DFT results

Formula	Symmetry	Case	Functional	Result
Ca2O16Zr7	R-3	at 600 K	r²SCAN	phonon frequency below which 50% of the heat is carried 83 cm-1; phonon frequency below which 90% of the heat is carried 184 cm-1
CeNbN3	P21/m	-	r²SCAN	calculated E_gap 1.27 eV